We ran r²SCAN+U on ZnNiO<sub>2</sub> [Fd-3m] and found that its calculated bandgap is 2.12 eV.
We ran HSE on ScHSe [P-6m2] and found that its calculated bandgap is 1.47 eV.
We ran GGA-PBE on Ag2Bi2PNCl2 [R3m] (at 1.5 GPa) and found that its calculated bandgap is 0.00 eV.
We ran HSE on Rb<sub>3</sub>Hg<sub>2</sub>F<sub>7</sub> [I4/mmm] and found that its calculated bandgap is 3.02 eV.
We ran HSEsol on Rb<sub>2</sub>CuAuBr<sub>6</sub> [C2/m] and found that its calculated bandgap is 1.28 eV.
We ran HSE on LuInSe<sub>2</sub> [R-3m] and found that its calculated bandgap is 0.97 eV.
In experiments on FeSe2 (Pnnm) at ambient pressure, the band gap is 0.9 eV. We ran HSE on marcasite-type FeSe<sub>2</sub> [Pnnm] (at p = 6 GPa) and found that its calculated bandgap is 1.53 eV.
Experiment gives unstrained NaBiO3 (R-3) a band gap of 2.6 eV. We ran B3LYP on NaBiO3 [R3c] (on the lattice of NaNbO3) and found that its calculated bandgap is 2.63 eV.
We ran an optimally tuned hybrid with spin-orbit coupling on Cu<sub>2</sub>MoSe<sub>4</sub> [I-42m] and found that its calculated bandgap is 1.63 eV.
When K<sub>2</sub>SbAs<sub>3</sub>Te<sub>2</sub> [P-1] is calculated with HSE, the calculated bandgap is 1.47 eV.
When RbTaO<sub>3</sub> [R3m] is calculated with DD-r²SCANH with spin-orbit coupling, the calculated bandgap is 4.49 eV.
When CuPSe [C2221] is calculated with HSE, the calculated bandgap is 1.11 eV.